- CaPdCu2 (space group R3m): PET-OMat-S (machine-learned potential) lowest optical phonon frequency at Γ (imaginary shown as negative) 80.22 1/cm
- ottemannite (Sn2S3) (space group Pnma): hybrid DFT (HSE06) lowest optical phonon frequency at Γ (imaginary shown as negative) 22.71 1/cm